Computed values

CS2 [R-3m] / rVV10 / unit cell volume (hexagonal axes) 225.9 Å³ / number of formula units Z 3 / volume per atom 25.10 Å³
InGaBi2 [R3m] / LAK / volume of the conventional unit cell (hexagonal axes, 12 atoms) 462.1 Å³